YAg(SeO4)2 (R-3)
functional: r2SCAN
Bader volume averaged over Ag sites: 20.3 Å3
Bader volume averaged over Y sites: 12.7 Å3
Bader volume averaged over Se sites: 8.0 Å3
Bader volume averaged over O sites: 14.8 Å3

Co1 P1 Sb1 (P2₁/c), CB electrons
functional: HSE06 with spin–orbit coupling
maximum S²σ/τ at room temperature for abs(S) ≥ 100 μV/K: 8.1 ×10¹⁰ W/(m K² s)

La3AsS6 (Cmc21)
functional: r2SCAN+rVV10 and r2SCAN
elastic tensor component C44: 15.5 GPa
elastic tensor component C55: 10.9 GPa
elastic tensor component C66: 21.7 GPa

spinel Y₂MgS₄, antisite Y on the Mg sublattice (Y_Mg)
functional: DD-RSH-CAM
remark: further charges may be stable
donor level (0/+) above Ev: 3.41 eV
donor level (0/+) below Ec: 0.04 eV

shandite Co₃Sn₂S₂
functional: r2SCAN
modulus of rigidity (G): 63 GPa
Young's modulus (Y): 158 GPa

Cd2Hg3Se5 (R3m)
functional: r2SCAN
remark: doubtful: two programs disagree under PBEsol
lattice thermal conductivity κL along c at room temperature: 0.610 W m-1 K-1

Im-3m Na(110) on C2/m NbAs2(10-1), fit 3
functional: r2SCAN+rVV10
work per unit area to separate the interface into two free surfaces: 1.24 J m-2
minimum distance across the interface d_min: 2.82 Å
contact potential: -2.12 eV

K2NiF4-type Cs₂CdCl₄
functional: r2SCAN+rVV10
modulus of rigidity (G): 7.8 GPa
Young's modulus (Y): 21.1 GPa
negative ratio of transverse to axial strain: 0.35
ρ: 3.74 g cm⁻³
bulk modulus B: 23.6 GPa
Ranganathan–Ostoja-Starzewski anisotropy index: 3.4

Nb(110)/LaAlO₃(101̄4) interface
functional: r2SCAN+rVV10
remark: this method failed a lab check: a work of adhesion's change between two substrates
reversible work per unit area to separate the interface into two free surfaces: 1.98 J m-2
adhesion work (no more than twice the surface energy of the metal): 1.98 J m-2
wetting angle θ: 102 deg

Ru3 Si1 (110) surface (P4/mmm)
functional: r2SCAN
vacuum work function: 4.9 eV

Pd5 Te1 Ti1 (001) surface (P4/mmm)
functional: RPBE
adsorption energy of atomic hydrogen at the GGA-RPBE level: -0.08 eV

2H-AgFeO₂
functional: r2SCAN+U
bulk modulus K: 149 GPa

Pd2 Sn1 Zr2 (P4/mbm)
functional: r2SCAN
elastic tensor component C11: 206 GPa
elastic tensor component C12: 110 GPa
elastic tensor component C13: 121 GPa
elastic tensor component C33: 173 GPa
elastic tensor component C44: 57.0 GPa
elastic tensor component C66: 57.1 GPa

Cr2P5O16 (P2/c)
functional: r2SCAN
remark: the magnetic order is undecided
net magnetic moment μ: 0.2 μB per atom

Ni2In-type MnPtGa (0001) surface, top layer Mn, then PtGa
functional: r2SCAN
vacuum work function: 3.1 eV

monoclinic YNbO₄(010) covered by cubic PdCu₃(100)
functional: r2SCAN+rVV10
minimum distance across the interface d_min: 2.02 Å
interfacial dipole: 0.72 eV